Simulation summary

monoclinic Cu₂ZnSiSSe₃ (No. 8) by PBEsol → 50th-percentile optical transition energy 4.229 eV, mh* (harmonic average over directions) 0.269 mₑ